DFT results

crystal  symmetry  case  theory  remark  result
K3Ag3As2  R-3m  Ge on As's site  r2SCAN+rVV10 with HSE06 band edges  -  zero phonon line (electron capture at charge 0) 0.86 eV; relaxation energy (electron capture at charge 0) 0.20 eV; mean phonon energy (electron capture at charge 0) 15 meV; lower bound on the Huang Rhys factor (electron capture at charge 0) 12.8; classical barrier to nonradiative capture (electron capture at charge 0) 0.56 eV; emission peak if radiative (electron capture at charge 0) 0.66 eV
corundum-type Mg4Ta2O9  P-3c1  F on O's site, site 6f at 0.29 0 0.25  HSE06  -  zero phonon line (hole capture at charge 0) 5.35 eV; relaxation energy (hole capture at charge 0) 1.41 eV; mean phonon energy (hole capture at charge 0) 70 meV; lower bound on the Huang Rhys factor (hole capture at charge 0) 20.1; classical barrier to nonradiative capture (hole capture at charge 0) 2.75 eV; emission peak if radiative (hole capture at charge 0) 3.94 eV
zinc-blende aluminium phosphide  No. 216  titanium atom occupying an aluminum lattice site  r2SCAN with HSE06 band edges  -  zero phonon line (hole capture at charge 0) 1.34 eV; relaxation energy (hole capture at charge 0) 0.19 eV; mean phonon energy (hole capture at charge 0) 46 meV; lower bound on the Huang Rhys factor (hole capture at charge 0) 4.1; classical barrier to nonradiative capture (hole capture at charge 0) 1.77 eV; emission peak if radiative (hole capture at charge 0) 1.15 eV
chalcopyrite magnesium silicon phosphide  No. 122  oxygen atom occupying a phosphorus lattice site  r2SCAN with HSE06 band edges  -  zero phonon line (electron capture at charge +1) 1.03 eV; classical barrier to nonradiative capture (electron capture at charge +1) 0.01 eV
Sr(SCN)2 (strontium thiocyanate)  No. 15  silicon atom occupying a nitrogen lattice site  r2SCAN with HSE06 band edges  -  zero phonon line (electron capture at charge 0) 1.97 eV; relaxation energy (electron capture at charge 0) 0.59 eV; mean phonon energy (electron capture at charge 0) 56 meV; classical barrier to nonradiative capture (electron capture at charge 0) 0.81 eV; emission peak if radiative (electron capture at charge 0) 1.38 eV; emission width at 300 K (electron capture at charge 0) 0.48 eV
C4H6N8S2  No. 14  carbon vacancy, site 4e at 0.4 0.07 0.14  r2SCAN+rVV10 with HSE06 band edges  -  zero phonon line (hole capture at charge -1) 3.57 eV; relaxation energy (hole capture at charge -1) 1.35 eV; mean phonon energy (hole capture at charge -1) 35 meV; lower bound on the Huang Rhys factor (hole capture at charge -1) 39.0; classical barrier to nonradiative capture (hole capture at charge -1) 0.91 eV; emission peak if radiative (hole capture at charge -1) 2.22 eV
La2Ti2O7 (lanthanum dititanate)  No. 4  titanium interstitial  HSE06  -  zero phonon line (hole capture at charge +3) 3.56 eV; relaxation energy (hole capture at charge +3) 1.09 eV; mean phonon energy (hole capture at charge +3) 77 meV; lower bound on the Huang Rhys factor (hole capture at charge +3) 14.2; classical barrier to nonradiative capture (hole capture at charge +3) 1.39 eV; emission peak if radiative (hole capture at charge +3) 2.46 eV
Sr2Zr7O16  R-3  Sr vacancy  r2SCAN with HSE06 band edges  further charges may be stable  zero phonon line (electron capture at charge +1) 4.33 eV; relaxation energy (electron capture at charge +1) 1.50 eV; mean phonon energy (electron capture at charge +1) 74 meV; lower bound on the Huang Rhys factor (electron capture at charge +1) 20.3; classical barrier to nonradiative capture (electron capture at charge +1) 1.33 eV; emission peak if radiative (electron capture at charge +1) 2.83 eV
chalcostibite copper antimony disulfide  -  interstitial hydrogen atom  r2SCAN+rVV10 with HSE06 band edges  -  zero phonon line (electron capture at charge 0) 0.88 eV; relaxation energy (electron capture at charge 0) 0.81 eV
Ba3InSe4Br  I4/mcm  Mg on In's site  r2SCAN+rVV10 with HSE06 band edges  -  zero phonon line (electron capture at charge 0) 2.48 eV; relaxation energy (electron capture at charge 0) 0.98 eV; mean phonon energy (electron capture at charge 0) 16 meV; lower bound on the Huang Rhys factor (electron capture at charge 0) 60.5; classical barrier to nonradiative capture (electron capture at charge 0) 0.58 eV; emission peak if radiative (electron capture at charge 0) 1.50 eV
GeS2 (germanium(IV) sulfide)  No. 122  interstitial hydrogen atom  r2SCAN with HSE06 band edges  -  zero phonon line (hole capture at charge -1) 2.00 eV; relaxation energy (hole capture at charge -1) 0.63 eV; mean phonon energy (hole capture at charge -1) 39 meV; lower bound on the Huang Rhys factor (hole capture at charge -1) 16.2; classical barrier to nonradiative capture (hole capture at charge -1) 0.74 eV; emission peak if radiative (hole capture at charge -1) 1.37 eV
Ag2ZrSe2O6F2  No. 64  chlorine atom occupying an oxygen lattice site, site 8f at 0 0.24 0.92  r2SCAN with HSE06 band edges  -  zero phonon line (hole capture at charge -1) 2.11 eV; relaxation energy (hole capture at charge -1) 0.79 eV; mean phonon energy (hole capture at charge -1) 60 meV; classical barrier to nonradiative capture (hole capture at charge -1) 0.55 eV; emission peak if radiative (hole capture at charge -1) 1.32 eV; emission width at 300 K (hole capture at charge -1) 0.56 eV
IrY3O6  No. 148  yttrium interstitial  r2SCAN with HSE06 band edges  -  zero phonon line (electron capture at charge 0) 2.36 eV; relaxation energy (electron capture at charge 0) 0.88 eV; mean phonon energy (electron capture at charge 0) 58 meV; classical barrier to nonradiative capture (electron capture at charge 0) 0.63 eV; emission peak if radiative (electron capture at charge 0) 1.48 eV; emission width at 300 K (electron capture at charge 0) 0.59 eV
m-hafnium dioxide  -  interstitial molybdenum atom  HSE06  further charges may be stable  zero phonon line (electron capture at charge +3) 2.92 eV; relaxation energy (electron capture at charge +3) 1.75 eV; mean phonon energy (electron capture at charge +3) 47 meV; classical barrier to nonradiative capture (electron capture at charge +3) 0.20 eV; emission peak if radiative (electron capture at charge +3) 1.17 eV; emission width at 300 K (electron capture at charge +3) 0.79 eV
baddeleyite-type niobium oxynitride  -  nitrogen antisite on the oxygen site  r2SCAN with HSE06 band edges  further charges may be stable  zero phonon line (electron capture at charge 0) 1.92 eV; relaxation energy (electron capture at charge 0) 0.51 eV; mean phonon energy (electron capture at charge 0) 57 meV; lower bound on the Huang Rhys factor (electron capture at charge 0) 9.1; emission peak if radiative (electron capture at charge 0) 1.40 eV
baryte (barium sulfate)  -  oxygen interstitial  r2SCAN with HSE06 band edges  -  zero phonon line (hole capture at charge -2) 4.39 eV; relaxation energy (hole capture at charge -2) 1.68 eV; emission peak if radiative (hole capture at charge -2) 2.71 eV; emission width at 300 K (hole capture at charge -2) 0.75 eV